Computed values

DFT (r2SCAN) run on Ca6AgIn (I4/mmm, No. 139) finished: interband contribution to ε2 at 3 eV = 3.8, interband contribution to ε2 at 5 eV = 3.4
DFT (r2SCAN) run on SrRhGe3 (I4mm, No. 107) finished: interband contribution to ε2 at 0.5 eV = 54, interband contribution to ε2 at 0.75 eV = 56, interband contribution to ε2 at 1 eV = 45, interband contribution to ε2 at 1.25 eV = 52, interband contribution to ε2 at 1.5 eV = 26, interband contribution to ε2 at 2 eV = 9.9